crystal  symmetry  system  theory  remark  antisite pair formation energy (nearby sites) [eV]
painite (CaAl₉ZrO₁₅(BO₃))  -  B_Zr + Zr_B antisite pair, charge: 0  r2SCAN meta-GGA  ends as another defect, in which an exchanged atom lies far from the site that it was given  2.12
CoRh2O4  Fd-3m  Co and Rh on each other's sites, charge: 0  r²SCAN+U  -  1.75
MgRuSn₄  I4/mcm  Mg_Sn + Sn_Mg antisite pair, charge: 0  r2SCAN meta-GGA  -  1.18
ordered In₀.₂Al₀.₈Sb  Imm2  Al_In + In_Al antisite pair, charge: 0  r²SCAN+rVV10  -  0.00
tetragonal BaNi₂P₄  -  Ba_Ni + Ni_Ba antisite pair, charge: 0  r2SCAN meta-GGA  ends as another defect, in which an exchanged atom lies far from the site that it was given  5.35
Pd₅Al₃  Pbam  Al_Pd + Pd_Al antisite pair, charge: 0  r2SCAN meta-GGA  -  1.20
ordered Sr₀.₅Ca₀.₅SnO₃  Pmn2₁  Ca_Sr + Sr_Ca antisite pair, charge: 0  r2SCAN meta-GGA  -  0.06